Computed values

Compound, Symmetry, Method, Remark, Result
Pd₃Pt₃Ag₂, "P2/m, No. 10", vdW-DF2, -, unit-cell volume 141.4 Å³; number of atoms in the cell 8; volume per atom 17.68 Å³
HfGeSi₄N₈, "Pm, No. 6", GFN1-xTB (tight binding), -, volume of the unit cell 172.3 Å³; number of atoms in the cell 14
PtAg, "P6̄m2, No. 187", r²SCAN, -, unit-cell volume 32.12 Å³; number of atoms in the cell 2; volume per atom 16.06 Å³
AgCu₂AuSn₂, "I4mm, No. 107", PET-MAD-S 1.6 (machine-learned potential), -, unit cell volume 219.6 Å³; number of formula units Z 2; volume per atom 18.30 Å³
CdHgSe2, P4/mmm, LAK, -, cell volume 100.7 Å³; number of formula units Z 1
Zr₂ZnC, "P6₃/mmc, No. 194", r²SCAN, -, volume of the conventional unit cell 136.7 Å³; number of formula units Z 2
SrPt₂Si, "P6₂22, No. 180", PET-OMAD-S (machine-learned potential), -, unit cell volume (Z = 3) 237.9 Å³; volume per atom 19.82 Å³
AgAuMn₂As₂, "P4̄m2, No. 115", GGA-PBEsol, -, unit-cell volume (6 atoms) 99.89 Å³; volume per atom 16.65 Å³
Bi₂Ga₄O₉, "P2₁2₁2, No. 18", r²SCAN, -, conventional cell volume (30 atoms) 390.3 Å³
KSmHP₃O₁₀, "P1̄, No. 2", r²SCAN, -, unit cell volume (Z = 2) 423.0 Å³; volume per atom 13.22 Å³
Fe5Ni4, I4/mmm, r²SCAN, -, unit-cell volume (18 atoms) 202.5 Å³
WMoO6, Pmma, PET-OMat-S (machine-learned potential), -, unit cell volume (16 atoms) 229.1 Å³
CdCl₂, "P3̄m1, No. 164", SevenNet-l3i5+D3(BJ) (machine-learned potential), -, volume of the conventional unit cell 223.2 Å³; number of atoms in the cell 9; volume per atom 24.80 Å³
Ni7Cu3, C2/m, r²SCAN, -, cell volume 214.8 Å³; number of formula units Z 2; volume per atom 10.74 Å³
CaAl2La, Fm-3m, BLYP, -, conventional cell volume (16 atoms) 449.4 Å³
NiMn₃Mo₂N₆, "R3m, No. 160", r²SCAN, -, unit-cell volume (hexagonal axes) 344.9 Å³; number of atoms in the cell 36
cubic perovskite CsCaF₃, -, r2SCAN+rVV10, -, unit-cell volume (5 atoms) 90.50 Å³
Cd₂HgZn₂Se₅, "R3m, No. 160", GGA-PBEsol, -, unit cell volume (hexagonal axes) 776.7 Å³; number of formula units Z 3
Cs2Au2SnS4, Fddd, GGA-PBE, -, unit-cell volume (Z = 8) 2397 Å³; volume per atom 33.29 Å³
CuZn3Te4, P-43m, r²SCAN, -, unit-cell volume 220.4 Å³; number of formula units Z 1
FeRu₃Pt₈, "C2/m, No. 12", r²SCAN, not the ground state; doubtful, volume of the unit cell (24 atoms) 351.7 Å³; volume per atom 14.66 Å³
B2 CeMg, "Pm3̄m, No. 221", GGA-PBE, -, cell volume (Z = 1) 56.95 Å³
Sr₈Bi₃SbO₂, "Amm2, No. 38", MACE-MPA-0 (machine-learned potential), -, unit-cell volume 889.9 Å³; number of formula units Z 2; volume per atom 31.78 Å³
RuCu₂Al, "Fm3̄m, No. 225", MACE-MPA-0 (machine-learned potential), -, cell volume V (Z = 4) 208.1 Å³